First-principles data

At the r2SCAN level, LaIrZnGe2 (space group P4/nmm) shows a net magnetic moment per formula unit of 0.00 μB.
At the r2SCAN level, URh2Ge2 (space group P4/nmm) (remark: not the ground state) shows a net magnetic moment per formula unit of 2.58 μB.